α-SnS (space group Pnma) by r²SCAN → e-ph coupling parameter for 0.05 doped holes per atom using the r²SCAN functional 0.459, logarithmic average phonon frequency ω<sub>log</sub> at 0.05 holes per atom in r2SCAN 12.3 meV, anisotropic T<sub>c</sub> at a doping of 0.05 holes per atom (r2SCAN) 1.3 K, r2SCAN superconducting transition temperature at a doping of 0.05 holes per atom 1.0 K